First-principles data

tetragonal Ba2AuIn4Ge3 (P-4m2, tetragonal), In-site Hg (site 3 of 3), 25% Hg
functional: HSE06
density of states within about 0.4 eV of the Fermi level: 0.339 states/eV per atom

hexagonal Ti2Si3 (P6_3/mmc, hexagonal), Ti-site Mn, 1 in 16
functional: PBEsol
density of states within about 0.4 eV of the Fermi level: 0.570 states/eV per atom
spin polarisation near the Fermi level: 0.34 %
net spin moment of the cell: 1.979 μB
largest spin moment on one atom: 1.732 μB

trigonal Zr6N (P-31m, trigonal)
functional: r2SCAN
density of states within about 0.4 eV of the Fermi level: 0.815 states/eV per atom

monoclinic SrCa2Cu2 (Cc, monoclinic), neutral antisite Cu on the Ca sublattice (3-fold site), 30-atom cell
functional: r2SCAN
density of states within about 0.4 eV of the Fermi level: 0.610 states/eV per atom

hexagonal Ho2Fe6BC3 (P-6m2, hexagonal)
functional: HSE06
remark: doubtful: the cells may be in different spin or electronic states, so their differences needn't come from the stated change
density of states within about 0.4 eV of the Fermi level: 0.406 states/eV per atom

tetragonal Ca2PtFeN (P4/mmm, tetragonal)
functional: r2SCAN
density of states within about 0.4 eV of the Fermi level: 0.319 states/eV per atom
spin polarisation near the Fermi level: -64.25 %
highest zone-centre vibration of the computed cell: 743.9 cm⁻¹
largest spin moment on one atom: 2.830 μB

monoclinic Ag4InBi3Sb4 (Pm, monoclinic), on the lattice of Ag4InSn3Sb4
functional: SG4
density of states within about 0.4 eV of the Fermi level: 0.408 states/eV per atom

rhombohedral Co3PO7 (R3m, rhombohedral)
functional: r2SCAN
remark: not the ground state; doubtful: the average over energy may be far from the value at the Fermi level itself, and can even change the other way
density of states within about 0.4 eV of the Fermi level: 0.529 states/eV per atom

orthorhombic CoAu2In (Pmmm, orthorhombic)
functional: LDA
density of states within about 0.4 eV of the Fermi level: 0.765 states/eV per atom
spin polarisation near the Fermi level: -13.96 %
largest spin moment on one atom: 0.169 μB

cubic Zr3Si (Pm-3n, cubic)
functional: r2SCAN
density of states within about 0.4 eV of the Fermi level: 1.149 states/eV per atom

orthorhombic Y2PdCuAl4 (Amm2, orthorhombic)
functional: HSE06
density of states within about 0.4 eV of the Fermi level: 0.247 states/eV per atom

orthorhombic SrRhNiBiSb (Pma2, orthorhombic), 2 + 2 superlattice
functional: PBEsol
density of states within about 0.4 eV of the Fermi level: 0.610 states/eV per atom

SnW2MoS8 (Pmm2), I substituting for S (next to 1 Mo and 2 W), 1 in 16
functional: HSE06+D3(BJ)
density of states within about 0.4 eV of the Fermi level: 0.146 states/eV per atom

tetragonal Ca2Ga2Al5 (P4/mmm, tetragonal)
functional: r2SCAN
density of states within about 0.4 eV of the Fermi level: 0.305 states/eV per atom

trigonal Ti5NbC2N4 (P3m1, trigonal), neutral antisite Nb on the Ti sublattice (site 4 of 5), 48-atom cell
functional: TM
remark: doubtful: the cells may differ in a second way, such as a distortion that only some of them made, so their differences needn't come from the stated change
density of states within about 0.4 eV of the Fermi level: 0.328 states/eV per atom

orthorhombic Au5Sb3 (Pmm2, orthorhombic), neutral Sb monovacancy (site 1 of 3), 32-atom cell
functional: PBEsol
density of states within about 0.4 eV of the Fermi level: 0.404 states/eV per atom

tetragonal ZrRh5Si (P4/mmm, tetragonal), neutral antisite Rh on the Si sublattice, 28-atom cell
functional: HSE06
density of states within about 0.4 eV of the Fermi level: 0.656 states/eV per atom

A15 Ta3Sn, Sn-site Au, 1 in 8
functional: PBEsol
density of states within about 0.4 eV of the Fermi level: 1.003 states/eV per atom

AlB2-type magnesium diboride, Mg-site Zr, 12.5% Zr
functional: N12
density of states within about 0.4 eV of the Fermi level: 0.221 states/eV per atom

tetragonal UPS (P4/nmm, tetragonal)
functional: PBEsol
density of states within about 0.4 eV of the Fermi level: 1.566 states/eV per atom
spin polarisation near the Fermi level: 60.83 %
largest spin moment on one atom: 1.663 μB
lab value: ordered moment = 1.6 μB (ZrSiS type, for U)

tetragonal Pt4Ag2InGa (P4/mmm, tetragonal)
functional: vdW-DF2
density of states within about 0.4 eV of the Fermi level: 0.284 states/eV per atom

rhombohedral Mg4Rh2AuCu (R-3m, rhombohedral), Mg-site Sn (14-fold site), 1 in 16
functional: HSE06
density of states within about 0.4 eV of the Fermi level: 0.331 states/eV per atom

cubic Nb6GeSb (Pm-3, cubic), 1 + 1 superlattice
functional: LAK
density of states within about 0.4 eV of the Fermi level: 0.922 states/eV per atom

tetragonal Ca4Cu (P-42_1c, tetragonal), Cu-site Zn, 25% Zn
functional: PBEsol
density of states within about 0.4 eV of the Fermi level: 0.967 states/eV per atom

hexagonal BaCuSn (P-6m2, hexagonal), Cu-site Co, 1 in 8
functional: HSE06
density of states within about 0.4 eV of the Fermi level: 0.477 states/eV per atom
spin polarisation near the Fermi level: 4.01 %
net spin moment of the cell: 2.286 μB
largest spin moment on one atom: 2.123 μB

hexagonal YScB4 (P6/mmm, hexagonal), neutral C in an interstitial position, 24-atom cell
functional: r2SCAN
density of states within about 0.4 eV of the Fermi level: 0.263 states/eV per atom

Ca2Pt2Zn (Immm)
functional: r2SCAN
density of states within about 0.4 eV of the Fermi level: 0.370 states/eV per atom

Ta2NbIn2S6 (C2), Te substituting for S, 1 in 18
functional: PBEsol
density of states within about 0.4 eV of the Fermi level: 0.277 states/eV per atom

monoclinic Ni2Al9 (P2_1/c, monoclinic), Al-site Hg (site 5 of 5), 1 in 36
functional: r²SCAN+SOC
density of states within about 0.4 eV of the Fermi level: 0.305 states/eV per atom

monoclinic SnGe5 (P2_1/m, monoclinic), Sn-site Ga, 1 in 8
functional: optB88-vdW
density of states within about 0.4 eV of the Fermi level: 0.116 states/eV per atom

tetragonal Fe14CoNi (I4/mmm, tetragonal), +2% biaxial strain in the (001) plane
functional: r2SCAN
density of states within about 0.4 eV of the Fermi level: 0.545 states/eV per atom
spin polarisation near the Fermi level: -45.30 %
largest spin moment on one atom: 2.742 μB

monoclinic SrIrCd2 (Cm, monoclinic)
functional: PBEsol
density of states within about 0.4 eV of the Fermi level: 0.517 states/eV per atom
highest zone-centre vibration of the computed cell: 184.8 cm⁻¹